First-principles data

Task: estimate the r²SCAN+D3(BJ) result for Hf2SnS4Se2 [P3m1] (+0.75% isotropic strain within the (0001) plane).
Answer: onset of strong absorption (10 per μm) 2.179 eV, reflectance at 589 nm 33.08 %, refractive index at 589 nm 3.671, extinction coefficient at 589 nm 0.352, refractive index at 193 nm 2.514 and extinction coefficient at 193 nm 1.884

Task: estimate the r2SCAN result for VNiRuGa [F-43m].
Answer: unscreened plasma energy of free electrons 1.56 eV, lowest plasmon 16.25 eV, sunlight absorbed by an opaque piece 45 %, daylight through a 10 nm film 17 % and mean interband ε2 from 800 to 2500 nm 35

Q: What does r2SCAN give for LaZn2AlGe [P4/nmm]?
A: The nearest neighbours (Zn–Ge) is 2.48 Å, the nearest neighbours (Zn–Al) is 2.57 Å and the nearest neighbours (La–Ge) is 3.25 Å.

Q: What does r²SCAN with HSE06 band edges give for a Si self-interstitial in α-Al4SiC4 (remark: further charges may be stable)?
A: The transition level above valence band (+2/+1) is 1.85 eV, the transition level below conduction band (+2/+1) is 0.09 eV, the transition level above valence band (+1/0) is 1.91 eV and the transition level below conduction band (+1/0) is 0.02 eV.

Task: estimate the r²SCAN with HSE06 band edges result for the Li vacancy in Li2CaGeO4 (lithium calcium germanate) [I-42m] (growth conditions most conducive to defect formation) (remark: further charges may be stable).
Answer: formation energy with Fermi level in mid gap 0.40 eV

Task: estimate the r2SCAN result for Sr2LaPt [P4/nmm].
Answer: electrons per atom (filled shells, La 5d) 2.1, band centre from the Fermi level (filled shells, La 5d) -2.70 eV, electrons per atom (filled shells, La 4f) 0.2, band centre from the Fermi level (filled shells, La 4f) -2.67 eV, electrons per atom (filled shells, Pt 5d) 9.0 and band centre from the Fermi level (filled shells, Pt 5d) -3.58 eV

Q: What does r2SCAN give for LiDyS2 [R-3m]?
A: The elastic constant (C11) is 122 GPa, the elastic constant (C12) is 33.1 GPa, the elastic constant (C13) is 22.7 GPa, the elastic constant (C33) is 78.9 GPa, the elastic constant (C44) is 21.6 GPa and the elastic constant (C14) is -6.1 GPa.

Q: What does r2SCAN give for CdGe(SO4)2 [C2/m]?
A: The computed band gap is 3.92 eV.

Task: estimate the r2SCAN result for Sc2PdCu2 [I4/mmm].
Answer: shear modulus 44.6 GPa, Young's modulus 119 GPa, Poisson ratio 0.33, density 6.68 g/cm³, hydrostatic bulk modulus 116 GPa and universal anisotropy index 0.48

Task: estimate the r2SCAN result for Ti3Ir4In [P4/mmm].
Answer: plasma frequency 4.17 eV, rms Fermi velocity 4.69 ×10⁵ m/s, resistivity times mean free path 14.0 ×10⁻¹⁶ Ω m², lowest plasma frequency 2.85 eV, highest plasma frequency 6.00 eV and resistivity times mean free path along best axis 7.47 ×10⁻¹⁶ Ω m²

Q: What does HSE06 give for the La vacancy in A-lanthanum(III) oxide?
A: The metastable transition level above valence band (-2/-3) is 0.98 eV and the metastable transition level below conduction band (-2/-3) is 4.33 eV.

Task: estimate the r2SCAN result for Pd2AuZn9 [P4/mmm].
Answer: mean Bader charge (Pd) -0.64 e, mean Bader charge (Au) -0.89 e and mean Bader charge (Zn) 0.24 e

Q: What does r²SCAN+rVV10 with HSE06 band edges give for a Ca4P2O(001)/KCl(100) junction?
A: The valence offset (film less substrate) is 4.28 eV and the conduction offset (film less substrate) is -0.278 eV.

Task: estimate the B3PW91 result for La3LuSc2O9 [P3m1] ((0001) biaxial strain, ε_∥ = -3%, ε_⊥ = 0).
Answer: computed smallest direct gap 4.813 eV

Task: estimate the HSE06 result for Cr on Al's site in wurtzite AlN [P63mc].
Answer: emission width at 300 K (electron capture at charge +1) 0.71 eV

Task: estimate the SG4 result for Nb6TlIn [Pm-3] (superlattice with a 1 + 1 repeat).
Answer: density of states within about 0.4 eV of the Fermi level 1.317 states/eV per atom